Zr3Pd [Cmcm, #63] / r2SCAN / unscreened free-carrier plasma energy ħω_p: 2.60 eV / smallest eigenvalue of the unscreened plasma frequency tensor: 2.22 eV / energy of the lowest plasmon mode: 14.40 eV / localised surface plasmon Q factor (−ε1/ε2) for 633 nm light: 0.22 / solar absorptance of an opaque sample: 37 % / daylight transmission at 10 nm thickness: 18 %
ThBC [P4122, #91] / r2SCAN / unscreened free-carrier plasma energy ħω_p: 3.40 eV / smallest eigenvalue of the unscreened plasma frequency tensor: 3.32 eV / energy of the lowest plasmon mode: 15.71 eV / solar absorptance of an opaque sample: 51 % / daylight transmission at 10 nm thickness: 41 % / spectral width of the indefinite-permittivity range: 0.00 eV
BaInSi [P63/mmc] / r2SCAN / unscreened free-carrier plasma energy ħω_p: 2.68 eV / energy of the lowest plasmon mode: 10.91 eV / solar absorptance of an opaque sample: 58 % / daylight transmission at 10 nm thickness: 27 % / spectral width of the indefinite-permittivity range: 0.00 eV / average imaginary part of the interband relative permittivity (800–2500 nm): 8.9
ZrPtH [P4/nmm, #129] / r2SCAN / unscreened free-carrier plasma energy ħω_p: 5.05 eV / smallest eigenvalue of the unscreened plasma frequency tensor: 4.39 eV / energy of the lowest plasmon mode: 13.35 eV / solar absorptance of an opaque sample: 52 % / daylight transmission at 10 nm thickness: 26 % / spectral width of the indefinite-permittivity range: 0.00 eV
Ca2InSbAs [P21/m, #11] / r²SCAN+rVV10 / unscreened free-carrier plasma energy ħω_p: 4.07 eV / smallest eigenvalue of the unscreened plasma frequency tensor: 0.65 eV / energy of the lowest plasmon mode: 13.04 eV / solar absorptance of an opaque sample: 49 % / spectral width of the indefinite-permittivity range: 0.67 eV
Ca3Au9Zn2 [Immm, #71] / r2SCAN / unscreened free-carrier plasma energy ħω_p: 4.98 eV / smallest eigenvalue of the unscreened plasma frequency tensor: 4.90 eV / localised surface plasmon Q factor (−ε1/ε2) for 633 nm light: 0.86 / solar absorptance of an opaque sample: 32 % / daylight transmission at 10 nm thickness: 33 % / spectral width of the indefinite-permittivity range: 0.00 eV
ScNi6Ge4 [P-6m2, #187] / r2SCAN / unscreened free-carrier plasma energy ħω_p: 2.90 eV / smallest eigenvalue of the unscreened plasma frequency tensor: 2.77 eV / energy of the lowest plasmon mode: 18.20 eV / solar absorptance of an opaque sample: 46 % / daylight transmission at 10 nm thickness: 27 % / spectral width of the indefinite-permittivity range: 0.00 eV
Ag5Zn4Ga [P4/mmm, #123] / r2SCAN / unscreened free-carrier plasma energy ħω_p: 8.25 eV / smallest eigenvalue of the unscreened plasma frequency tensor: 7.69 eV / energy of the lowest plasmon mode: 10.93 eV / localised surface plasmon Q factor (−ε1/ε2) for 633 nm light: 1.1 / solar absorptance of an opaque sample: 20 % / daylight transmission at 10 nm thickness: 27 %
AgAuTe2 [P4/mmm] / r2SCAN / unscreened free-carrier plasma energy ħω_p: 7.56 eV / smallest eigenvalue of the unscreened plasma frequency tensor: 7.50 eV / energy of the lowest plasmon mode: 6.99 eV / localised surface plasmon Q factor (−ε1/ε2) for 633 nm light: 0.89 / solar absorptance of an opaque sample: 27 % / daylight transmission at 10 nm thickness: 43 %
Sc2ZrRh5Ge2 [P4/mbm, #127] / r2SCAN / unscreened free-carrier plasma energy ħω_p: 3.82 eV / smallest eigenvalue of the unscreened plasma frequency tensor: 1.58 eV / energy of the lowest plasmon mode: 14.17 eV / solar absorptance of an opaque sample: 44 % / daylight transmission at 10 nm thickness: 26 % / spectral width of the indefinite-permittivity range: 0.00 eV
ZrPd9In2 [P4/mmm, #123] / r2SCAN / unscreened free-carrier plasma energy ħω_p: 3.70 eV / smallest eigenvalue of the unscreened plasma frequency tensor: 2.74 eV / solar absorptance of an opaque sample: 40 % / daylight transmission at 10 nm thickness: 12 % / spectral width of the indefinite-permittivity range: 0.00 eV / average imaginary part of the interband relative permittivity (800–2500 nm): 35
Ca3Zr2NbN6 [C2/m, #12] / r2SCAN / unscreened free-carrier plasma energy ħω_p: 3.54 eV / smallest eigenvalue of the unscreened plasma frequency tensor: 3.44 eV / energy of the lowest plasmon mode: 1.30 eV / width of the transparent window on the high-energy side of the plasmon: 0.99 eV / solar absorptance of an opaque sample: 64 % / daylight transmission at 10 nm thickness: 76 %
Mg6Ag10Zn [P-31m] / r2SCAN / unscreened free-carrier plasma energy ħω_p: 7.05 eV / smallest eigenvalue of the unscreened plasma frequency tensor: 6.93 eV / energy of the lowest plasmon mode: 7.96 eV / localised surface plasmon Q factor (−ε1/ε2) for 633 nm light: 1.7 / solar absorptance of an opaque sample: 15 % / daylight transmission at 10 nm thickness: 32 %
LaMgAu2Al2 [P-3m1, #164] / r2SCAN / unscreened free-carrier plasma energy ħω_p: 4.76 eV / smallest eigenvalue of the unscreened plasma frequency tensor: 3.26 eV / energy of the lowest plasmon mode: 12.73 eV / localised surface plasmon Q factor (−ε1/ε2) for 633 nm light: 0.07 / solar absorptance of an opaque sample: 41 % / daylight transmission at 10 nm thickness: 29 %
SrAu2Ga [Pnma, #62] / r2SCAN / unscreened free-carrier plasma energy ħω_p: 3.14 eV / smallest eigenvalue of the unscreened plasma frequency tensor: 2.07 eV / energy of the lowest plasmon mode: 11.04 eV / localised surface plasmon Q factor (−ε1/ε2) for 633 nm light: 0.25 / solar absorptance of an opaque sample: 39 % / daylight transmission at 10 nm thickness: 28 %
Bi4As3S [Pm, #6] / r²SCAN+rVV10 / unscreened free-carrier plasma energy ħω_p: 4.56 eV / smallest eigenvalue of the unscreened plasma frequency tensor: 3.32 eV / energy of the lowest plasmon mode: 16.87 eV / localised surface plasmon Q factor (−ε1/ε2) for 633 nm light: 0.24 / solar absorptance of an opaque sample: 30 % / daylight transmission at 10 nm thickness: 8 %